Calculations on Pd7Pt2In3 [Fmmm, #69] with r2SCAN yield an absorption cross section per unit volume of a small sphere in water from 400 to 700 nm of 18 μm²/μm³ and an absorption cross section per unit volume of a small sphere in water from 700 to 1350 nm of 4.9 μm²/μm³. Calculations on TiMnNiAl [F-43m, #216] with r2SCAN yield an absorption cross section per unit volume of a small sphere in water from 400 to 700 nm of 9.3 μm²/μm³ and an absorption cross section per unit volume of a small sphere in water from 700 to 1350 nm of 2.6 μm²/μm³.